First-principles data

Cs$_{3}$Sr(AsO$_{4}$)$_{2}$ (C2/m, monoclinic) by r2SCAN → net magnetic moment 1.00 μB per formula unit
ZrFeCo$_{4}$ (F$\bar{4}$3m, cubic) by r2SCAN → total magnetic moment 8.67 μB/formula unit
NbRhGe (Pnma, orthorhombic) by r2SCAN → magnetic moment 0.00 μB per formula unit
GdCd$_{4}$O(BO$_{3}$)$_{3}$ (Cm, monoclinic) by LAK → magnetic moment 7.00 μB per formula unit
Pb$_{2}$MnO$_{4}$ (Fmm2, orthorhombic) by r2SCAN+rVV10 → net moment per formula unit 0.00 μB
Cs$_{3}$NaBr$_{2}$ (P$\bar{3}$m1, trigonal) by r2SCAN+rVV10 → total magnetic moment 0.00 μB per formula unit
AgBiAs$_{2}$S$_{6}$ (P312, trigonal) by HSE06 → total magnetic moment 0.00 μB/formula unit
LiCuSbO$_{4}$ (Imma, orthorhombic) by r2SCAN+U → net moment per formula unit 1.00 μB
MgCr2O4 (Cmcm) by optB86b-vdW (remark: in its own antiferromagnetic order) → net moment 0.00 μB/formula unit
NpCo$_{2}$Ge$_{2}$ (I4/mmm, tetragonal) by TASK (remark: other calculations of this phase find no net moment) → magnetic moment 4.68 μB per formula unit
NaLi$_{2}$GaP$_{2}$ (I$\bar{4}$2d, tetragonal) by r2SCAN+rVV10 → magnetic moment 0.00 μB per formula unit
ZrNbBi$_{2}$ (P4mm, tetragonal) by r2SCAN+D4 → magnetic moment 0.00 μB per formula unit
KOsWO6 (Imma) by r2SCAN+rVV10 → magnetic moment 0.00 μB per formula unit
OsO2 (P42/mnm) by r2SCAN+D4 → total magnetic moment 0.00 μB per formula unit
CuMgV$_{2}$O$_{6}$ (Pna2$_{1}$, orthorhombic) by r2SCAN+U (remark: the magnetic order is undecided) → magnetic moment per formula unit 1.0 μB
Sr$_{2}$NiSi (R3m, rhombohedral) by r2SCAN+rVV10 (remark: the magnetic order is undecided) → magnetic moment per formula unit 0.2 μB